Computed values

Compound; Space group; Functional; Result
Sn2GeSi3N8; Pm; PET-OMat-S+D3(BJ) (machine-learned potential); "cell volume 175.1 Å³; number of formula units Z 1; volume per atom 12.50 Å³"
Rb2PdH2; I4/mmm; N12; unit-cell volume (10 atoms) 238.2 Å³
TaRu7; P-6m2; optB86b-vdW; "cell volume V 112.4 Å³; number of atoms in the cell 8; volume per atom 14.05 Å³"
DyPt2Sn; P63/mmc; DFT-PBE; "unit cell volume 164.2 Å³; number of atoms in the cell 8"
HfTi2Ir2PdZnIn2; Amm2; MS-PBEl; "conventional cell volume 304.0 Å³; number of formula units Z 2"
BaCa3Ir2Ag2N2; Fmmm; DFT-HSE06; "volume of the conventional unit cell 843.0 Å³; number of atoms in the cell 40"
ZnCdTe2; P-4m2; PET-OMAD-S (machine-learned potential); "volume of the conventional unit cell 124.1 Å³; number of formula units Z 1"
GeSi2; P3m1; DFT-PBE; volume of the unit cell (6 atoms) 128.5 Å³
Y2HfSnW2O12; P2; DFT-r2SCAN; volume of the conventional unit cell (36 atoms) 442.1 Å³
CuH; P63mc; optB88-vdW; conventional cell volume (4 atoms) 33.11 Å³
hexagonal TaB2; -; r2SCAN+rVV10; unit cell volume (Z = 1) 27.21 Å³
In3Al4P4Sb3; R3m; MACE-MPA-0 (machine-learned potential); volume of the conventional unit cell (hexagonal axes, 42 atoms) 1101 Å³